Simulation summary

compound  space group  method  E_above_hull [meV per atom]  atomization energy per atom [eV/atom]  density of states at the Fermi level [per eV per atom]  bare electronic specific heat coefficient γ [mJ/(mol K²)]  density [g cm⁻³]  formation energy with SOC [eV/atom]
hexagonal B4 Hf1 La1  P6/mmm, #191  r2SCAN  91  6.55  0.30  4.20  8.51  -0.704